Simulation summary

r2SCAN+rVV10 predicts that SnNbMoS6 (tin niobium molybdenum sulfide) in P3m1, trigonal has a cell volume V of 180.5 Å³ and a number of atoms in the cell of 9.

DFT (PBEsol) gives Rb2V2BrCl5 in Amm2, orthorhombic (remark: not the ground state; doubtful: the cells may be in different spin or electronic states, so their differences needn't come from the stated change) a cell volume V of 497.1 Å³ and a number of formula units Z of 2.

r2SCAN+rVV10 predicts that WMoSeTe3 in P3m1, trigonal has a cell volume V of 146.7 Å³ and a number of formula units Z of 1.

PET-OMat-S (machine-learned potential) gives ZnMnTe2 (zinc manganese telluride) in Pmmm, orthorhombic a cell volume V (Z = 1) of 96.87 Å³.

DFT (PBE) predicts that InGaPSb in R3m, rhombohedral has a cell volume V (hexagonal axes) of 337.8 Å³, a number of atoms in the cell of 12 and a volume per atom of 28.15 Å³.

HSEsol+SOC predicts that W2ZnC (tungsten zinc carbide) in R-3m, rhombohedral has a cell volume V (hexagonal axes) of 153.0 Å³ and a number of atoms in the cell of 12.

r2SCAN+SOC gives intermetallic Mo5PtAl2 in P-4m2, tetragonal a cell volume V (8 atoms) of 121.8 Å³.

r2SCAN meta-GGA gives K2HgGeSe4 in I-42m, tetragonal a cell volume V (Z = 2) of 448.4 Å³.

rev-vdW-DF2 gives intermetallic Au7Cu in Fm-3m, cubic a cell volume V (Z = 4) of 541.6 Å³.

r2SCAN meta-GGA predicts that HgSb2Se2Cl2 in C2/m, monoclinic has a cell volume V of 411.5 Å³, a number of atoms in the cell of 14 and a volume per atom of 29.39 Å³.

r2SCAN meta-GGA predicts that CsY2Sc2GeS4 in R-3m, rhombohedral has a cell volume V (hexagonal axes, Z = 3) of 704.1 Å³ and a volume per atom of 23.47 Å³.

SevenNet-l3i5 (machine-learned potential) predicts that CdZnO2 in R3m has a cell volume V (hexagonal axes) of 175.7 Å³, a number of formula units Z of 3 and a volume per atom of 14.64 Å³.

SevenNet-l3i5 (machine-learned potential) gives Co2GeSi in P21, monoclinic a cell volume V of 93.49 Å³ and a number of formula units Z of 2.

DFT (PBE) gives KLiNb2O6 (potassium lithium niobium oxide) in R3, rhombohedral a cell volume V (hexagonal axes, 30 atoms) of 467.2 Å³.

r2SCAN+U predicts that Mn2SiO5 in I41/a, tetragonal has a cell volume V of 355.5 Å³, a number of atoms in the cell of 32 and a volume per atom of 11.11 Å³.

MACE-MPA-0 (machine-learned potential) predicts that RhAg8 in I4/mmm has a cell volume V of 314.9 Å³, a number of formula units Z of 2 and a volume per atom of 17.50 Å³.

r2SCAN+SOC gives GaBNP in Pmc21, orthorhombic a cell volume V of 94.46 Å³ and a number of formula units Z of 2.

DFT (PBEsol) gives KMgZnBO3Br2 in R3, rhombohedral a cell volume V (hexagonal axes, 27 atoms) of 609.0 Å³ and a volume per atom of 22.56 Å³.

r2SCAN+D4 predicts that CuAu-ordered GaP0.5As0.5 in P-4m2, tetragonal has a cell volume V (4 atoms) of 84.90 Å³.

r2SCAN+U predicts that Na3LiDy4Cu24O32 in Im-3, cubic has a cell volume V of 1353 Å³ and a number of atoms in the cell of 128.

r2SCAN+rVV10 predicts that C14H40Si6 in P-1, triclinic has a cell volume V (Z = 1) of 547.8 Å³.

r2SCAN meta-GGA gives W3TiC4 (tungsten titanium carbide) in Cmm2, orthorhombic a cell volume V of 167.2 Å³ and a number of atoms in the cell of 16.

DFT (PBE) predicts that O3-type NaCrS2 in R-3m, rhombohedral has a cell volume V (hexagonal axes, Z = 3) of 216.9 Å³.

r2SCAN meta-GGA gives La5Ni2As (lanthanum nickel arsenide) in I4/mcm, tetragonal a cell volume V of 848.6 Å³ and a number of atoms in the cell of 32.